Compound & Symmetry & Case & Functional & Remark & Result \\
\hline
Ti3Pd2Al3 & Immm & - & DFT (r2SCAN) & - & plasma frequency 2.53 eV; rms electron group velocity at EF 2.77 ×10⁵ m/s; product of electrical resistivity ρ and carrier mean free path λ 23.4 ×10⁻¹⁶ Ω m²; minimum plasma frequency 2.06 eV; highest plasma frequency ωp in any direction 3.12 eV; resistivity–mean free path product along the best axis 15.9 ×10⁻¹⁶ Ω m² \\
tetragonal Cu₂ZnSiTe₄(001)/rhombohedral RbDyO₂(0001) & - & - & r2SCAN+rVV10 with HSE06 band edges & 4f levels left out & valence band discontinuity ΔEv (positive if higher in the film) -0.23 eV; conduction band discontinuity ΔEc (positive if higher in the film) -4.39 eV \\
MgZnIn2N2S2 & Pca21 & - & an optimally tuned hybrid with spin-orbit coupling & - & computed Eg 2.19 eV \\
orthorhombic As₂O₅ & - & N dopant on an O site (N_O), site at 0.21 0.22 0.25, multiplicity 4, Wyckoff letter a & r2SCAN with HSE06 band edges & - & E_ZPL (hole capture, initial charge -1) 2.41 eV; Franck–Condon shift for hole capture at charge -1 1.06 eV; average phonon energy for hole capture in charge state -1 69 meV; Huang–Rhys factor S (lower bound, hole capture, q = -1) 15.3; classical activation barrier to radiationless hole capture at a centre of charge -1 0.43 eV; photoluminescence peak energy for radiative recombination of a valence-band hole with the defect in charge state -1 1.35 eV \\